Computed values

r²SCAN predicts that Ru$_{3}$Cr (space group P6$_{3}$/mmc, #194) has a volume of the unit cell (Z = 2) of 104.2 Å³. PET-OMat-S (machine-learned potential) predicts that GaB2AsSb2 (space group P3m1) has a unit cell volume of 119.8 Å³ and a number of formula units Z of 1. PBEsol predicts that Nb$_{2}$CN (space group Pm, #6) has a volume of the conventional unit cell of 172.8 Å³ and a number of atoms in the cell of 16. SevenNet-0 (machine-learned potential) gives Ga$_{2}$Au$_{2}$Y (space group P4/nmm, #129) a volume of the conventional unit cell of 202.0 Å³ and a number of atoms in the cell of 10. r2SCAN+rVV10 predicts that NbLaN$_{2}$I$_{2}$ (space group I4mm, #107) has a cell volume V of 306.2 Å³ and a number of formula units Z of 2. r²SCAN gives Mo$_{5}$Nb (space group C2/m, #12) a cell volume V (12 atoms) of 191.9 Å³. MACE-MPA-0 (machine-learned potential) predicts that CdMgTe$_{2}$ (space group I-42d, #122) has a unit-cell volume of 570.8 Å³ and a number of formula units Z of 4. vdW-DF-C09 predicts that MoNbSeTe$_{3}$ (space group P3m1, #156) has a unit-cell volume of 146.0 Å³ and a number of atoms in the cell of 6. r2SCAN+rVV10 predicts that IrTiS$_{4}$ (space group P2/m, #10) has a unit cell volume of 109.2 Å³ and a number of formula units Z of 1. MS2 gives Cu a unit cell volume of 44.51 Å³ and a number of atoms in the cell of 4. EAM (force field) gives PtCu5 (space group C2/m) a cell volume of 141.3 Å³ and a number of formula units Z of 2. HSE06 gives CsClF$_{6}$ (space group R-3m, #166) a unit cell volume (hexagonal axes, Z = 3) of 451.1 Å³.